SnY2N [R-3m] was studied in r²SCAN, where its DOS at E_F equals 0.27 per eV per atom.

GaPtRhHf [I-4m2] was studied in r²SCAN, where its DOS at E_F equals 0.12 per eV per atom.

Within r²SCAN, Mg2Cu2In [P4/mbm] is found to have a DOS at E_F of 0.24 per eV per atom.

Y6ScTe8 [Fm-3m] was studied in r2SCAN+rVV10, where its DOS at E_F equals 0.46 per eV per atom.

Within r²SCAN, Sn4Pd3ScLa2 [P-4m2] is found to have a DOS at E_F of 0.40 per eV per atom.

Within r²SCAN, CrVC [Fdd2] is found to have a DOS at E_F of 0.58 per eV per atom.

Within r²SCAN, ZnPtSi [Pnma] is found to have a DOS at E_F of 0.29 per eV per atom.

Al5Ca4 [P63/mmc] was studied in r²SCAN, where its DOS at E_F equals 0.49 per eV per atom.

Within r²SCAN, Ca2Rh4Sn3 [Cmce] is found to have a DOS at E_F of 0.39 per eV per atom.

Within r2SCAN+rVV10, Ba4RhI4 [C2/m] is found to have a DOS at E_F of 0.32 per eV per atom.

Within r²SCAN, RhNi3Zr2Si4 [P-4m2] is found to have a DOS at E_F of 0.26 per eV per atom.

Within r²SCAN, Ga2CuSrSi [Imm2] is found to have a DOS at E_F of 0.22 per eV per atom.